Computed values

Compound & Space group & Theory & Result \\
\hline
Sc4Y3N7 & Immm & DFT (PBEsol) & cell volume V (28 atoms) 350.8 Å³; volume per atom 12.53 Å³ \\
Au4In7Bi & Amm2 & RPBE & cell volume V 637.3 Å³; number of formula units Z 2; volume per atom 26.55 Å³ \\
PbSrNb2O6 & P4/mmm & DFT (PBE) & cell volume V 134.4 Å³; number of atoms in the cell 10 \\
Hf & Fm-3m & MACE-MPA-0 (machine-learned potential) & cell volume V (4 atoms) 88.94 Å³; volume per atom 22.24 Å³ \\
Bi2AlO4F & C2/m & r2SCAN meta-GGA & cell volume V 234.3 Å³; number of atoms in the cell 16 \\
Cr2GaC & P63/mmc & DFT (PBEsol) & cell volume V 86.08 Å³; number of formula units Z 2; volume per atom 10.76 Å³ \\
Sr2SnS3 & Immm & r2SCAN meta-GGA & cell volume V (12 atoms) 321.8 Å³ \\
KCuCrCl6 & C2 & r2SCAN+U+rVV10 & cell volume V (Z = 2) 453.4 Å³; volume per atom 25.19 Å³ \\
L10 TiAl & - & EAM (force field) & cell volume V 34.78 Å³; number of formula units Z 1 \\
Ba2SbSnP & P21/m & r2SCAN meta-GGA & cell volume V (Z = 2) 381.4 Å³; volume per atom 38.14 Å³ \\
HfZrPdAu & P4mm & r2SCAN meta-GGA & cell volume V 76.00 Å³; number of atoms in the cell 4; volume per atom 19.00 Å³ \\
Na2LiAlF6 & Ibca & r2SCAN+rVV10 & cell volume V (80 atoms) 911.2 Å³ \\
Ra3Sc2O5F2 & I4/mmm & r2SCAN meta-GGA & cell volume V 401.5 Å³; number of formula units Z 2 \\
NaMg2F5 & Cmcm & r2SCAN meta-GGA & cell volume V (Z = 4) 382.1 Å³ \\
Rb2PtSbAs & Pnma & r2SCAN meta-GGA & cell volume V (20 atoms) 730.8 Å³ \\
AgAlSeTe & I212121 & r2SCAN meta-GGA & cell volume V (16 atoms) 440.8 Å³ \\
AuPd4 & I4/mmm & EAM (force field) & cell volume V (Z = 2) 154.7 Å³ \\
MgLiNiIn & I-4m2 & DFT (PBEsol) & cell volume V 122.8 Å³; number of formula units Z 2 \\
Mg2BiN & R-3m & HSE06 hybrid DFT & cell volume V (hexagonal axes) 210.0 Å³; number of atoms in the cell 12 \\
ScZn2 & I41/amd & PET-OMat-S (machine-learned potential) & cell volume V (24 atoms) 415.1 Å³; volume per atom 17.29 Å³ \\
Ba2IrInO6 & C2/m & DFT (PBEsol) & cell volume V 275.5 Å³; number of atoms in the cell 20; volume per atom 13.77 Å³ \\
In2Ga4SeS5 & Cm & r2SCAN+D3(BJ) & cell volume V 569.5 Å³; number of formula units Z 2 \\
Al3BN4 & P-43m & r2SCAN meta-GGA & cell volume V (8 atoms) 73.68 Å³ \\
Sb2NbVO10 & Pm & DFT (PBE) & cell volume V (Z = 1) 218.8 Å³ \\
Hf3TaP4 & P3m1 & TM & cell volume V (Z = 1) 136.8 Å³ \\
Pt7Cu & Fm-3m & AM05 & cell volume V 464.0 Å³; number of atoms in the cell 32; volume per atom 14.50 Å³ \\
GeSi2O6 & C222 & PBE+D3(BJ) & cell volume V 263.5 Å³; number of atoms in the cell 18; volume per atom 14.64 Å³ \\
Cu2O & Pn-3m & PET-OMAD-S+D3(BJ) (machine-learned potential) & cell volume V 73.35 Å³; number of atoms in the cell 6; volume per atom 12.23 Å³ \\
Hf4ZrN5 & I4/mmm & DFT-LDA & cell volume V 224.2 Å³; number of formula units Z 2 \\
Na2MgSiS4 & I-42m & LDA+SOC & cell volume V (Z = 2) 300.5 Å³ \\
MnFeCo3Ni3 & P4mm & MEAM (force field) & cell volume V (Z = 1) 89.83 Å³ \\
Ga4P3Sb & Amm2 & r2SCAN meta-GGA & cell volume V 355.9 Å³; number of formula units Z 2 \\